SnO [Pmn21], sheet, 3 layers by PBE+D3(BJ) => cleavage energy 0.41 J/m²
BiSbTe3 [#160], 2D sheet, 3L by PBE+D3(BJ) => cleavage energy 0.48 J/m²
S4SnZr [#10], 2D sheet, 2L by PBE+D3(BJ) => cleavage energy 0.37 J/m²
Mo2SSe3 [#10], 2D sheet, 2L by PBE+D3(BJ) => cleavage energy 0.58 J/m²
SSeTi [#156], 2D sheet, 4L by DFT-LDA => cleavage energy 0.37 J/m²
S2Ta [#166], 2D sheet, 3L by vdW-DF-cx => cleavage energy 0.51 J/m²
InS [#194], 2D sheet, layer count 1 by PET-OMAD-S+D3(BJ) (machine-learned potential) => cleavage energy 0.46 J/m²
2H-S2Sn, 2D sheet, 2L by PBE+D3(BJ) => cleavage energy 0.33 J/m²
2H ε-GaSe, 2D sheet, 2L by PET-MAD-S 1.6+D3(BJ) (machine-learned potential) => cleavage energy 0.32 J/m²
OTl2 [#166], 2D sheet, 4L by r2SCAN+D4 => cleavage energy 0.28 J/m²
Te2W [#31], 2D sheet, 3L by PBE+D3(BJ) => cleavage energy 0.60 J/m²
NbS3SeW [#8], 2D sheet, 2L by PBE+D3(BJ) => cleavage energy 0.58 J/m²